Simulation summary

HSE06 with r²SCAN's spin-orbit shift run on MoTe2 on In2Se3-oct (remark: unreliable, as it has next to no gap) finished: computed lower sheet's gap = 1.50 eV, computed upper sheet's gap = 1.37 eV
HSE06+SOC run on interface of AlAs0.875P0.125 with In0.5Ga0.5P on AlAs0.875P0.125(001) finished: electron barrier from the first layer into the second = 0.105 eV, hole barrier from the first layer into the second = -0.147 eV, computed first layer's gap = 1.990 eV, computed second layer's gap = 1.949 eV
HSEsol run on Sr4Sb2O (space group I4mm) finished: computed band gap = 1.47 eV
r²SCAN run on Ag2HgSnS4 (silver mercury tin sulfide) (space group I-42m), -1% uniaxial strain along [001] finished: lowest optical phonon at the zone centre (negative if imaginary) = 22.82 cm⁻¹
r²SCAN run on V-phase Sc2AlSi2, (1 0 0) facet, 13.1 Å film finished: density of states within about 0.2 eV of the Fermi level = 0.439 states/eV per atom
r²SCAN with HSE06 band edges run on AuSn on AlN(0001) (remark: this method failed its lab check) finished: electron barrier = 2.46 eV, hole barrier = 3.15 eV
r²SCAN+rVV10 run on NaSr2InCl8 (space group P2/m) finished: distance to the next valence band = 0.04 eV
r²SCAN+SOC run on AgZnGaTe3 (silver zinc gallium telluride) (space group Cm), p-type carriers (remark: The undoped crystal's own electrons and holes change the coefficient by 10 μV/K or more up to 10¹⁸ per cm³ at 600 K and up to 10¹⁹ at 900 K, and the second set's often at heavier doping and lower temperature too. Those values, of which some even have their sign reversed, hang on the gap, and on giving electrons and holes the same relaxation time. r2SCAN usually makes a gap too narrow. HSE06 gives these bands a gap of 0.83 eV) finished: Seebeck coefficient at 600 K (doping 1e+18 per cm³) = 418 μV/K, Seebeck coefficient at 600 K (doping 1e+19 per cm³) = 361 μV/K, Seebeck coefficient at 600 K (doping 1e+20 per cm³) = 185 μV/K, Seebeck coefficient at 600 K (doping 1e+21 per cm³) = 50 μV/K
r²SCAN+U shifted to the HSE06 gap run on dichromium pentoxide (space group P212121) finished: computed onset above band gap = 0.19 eV, onset of direct absorption at 10 per μm = 2.00 eV, efficiency of an ideal solar cell 0.5 μm thick by direct absorption = 21.4 %
r²SCAN run on Rh2Se3 (space group P-31c) finished: colour CIELAB (L*) = 74, colour CIELAB (a*) = 0.00, colour CIELAB (b*) = 2, colour CIELAB (C*) = 2
r²SCAN run on Ag7ScF12 (space group R-3) finished: shear modulus = 10.8 GPa, Young's modulus = 30.4 GPa, Poisson ratio = 0.41, density = 5.78 g/cm³, hydrostatic bulk modulus = 52.2 GPa, universal anisotropy index = 0.55
r²SCAN+rVV10 run on Ba3Al2P4 (barium aluminum phosphide) (space group Pnma) finished: rms displacement at 298 K (Ba, a) = 0.109 Å, rms displacement at 298 K (Ba, b) = 0.110 Å, rms displacement at 298 K (Ba, c) = 0.104 Å, rms displacement at 298 K (Al, a) = 0.094 Å, rms displacement at 298 K (Al, b) = 0.089 Å, rms displacement at 298 K (Al, c) = 0.092 Å
r²SCAN+rVV10 run on CaCo2SiO6 (space group C2/m), temperature: 300 finished: lattice thermal conductivity in its best direction at 300 K by the Boltzmann equation in r2SCAN = 38.96 W/(m K), mean lattice thermal conductivity with one isotope of each element at 300 K by the Boltzmann equation in r2SCAN = 28.58 W/(m K), share of the heat-carrying phonons' scattering that is by four-phonon collisions at 300 K by the Boltzmann equation in r2SCAN = 4.2 %, free path beyond which half of the heat is carried at 300 K by the Boltzmann equation in r2SCAN = 38.4 nm, lattice thermal conductivity along a at 300 K by the Boltzmann equation in r2SCAN = 38.94 W/(m K), lattice thermal conductivity along b at 300 K by the Boltzmann equation in r2SCAN = 36.63 W/(m K)
r²SCAN run on NbV6W5 (space group Immm) finished: nearest neighbours (V–W) = 2.64 Å, nearest neighbours (Nb–V) = 2.68 Å
r²SCAN run on ErPtZn intermetallic (space group Pnma), (2 1 0) facet, Pt-terminated, with Er beneath finished: surface energy = 1.20 J/m2
HSE06 run on CdMnS2 (cadmium manganese sulfide) (space group Pmm2) (remark: not the ground state) finished: largest spin moment on one atom = 4.536 μB